compound & space group & theory & result \\
\hline
Cs$_2$Se$_2$S & Pmc2$_1$ & r2SCAN & cell volume V 749.6 Å³; number of atoms in the cell 20 \\
Sr$_3$Ca$_2$O$_5$ & C2/m & r2SCAN & unit-cell volume (20 atoms) 316.8 Å³ \\
Mg$_2$Pd$_2$Al & Immm & r2SCAN & unit cell volume (Z = 2) 173.3 Å³ \\
NaH2I & P21/m & PBEsol+D3 & volume of the conventional unit cell 173.8 Å³; number of formula units Z 2 \\
V$_5$Mo & P$\bar{3}$m1 & HSE06 & volume of the conventional unit cell 80.36 Å³; number of formula units Z 1 \\
Cd4IrAuIn2 & P-6m2 & r2SCAN & cell volume V (8 atoms) 165.9 Å³ \\
MgTi$_4$S$_7$ & P$\bar{3}$m1 & r2SCAN+rVV10 & unit cell volume (Z = 1) 216.4 Å³ \\
K$_2$PbHfSe$_4$ & P2/m & HSE06 & conventional cell volume (Z = 1) 231.4 Å³ \\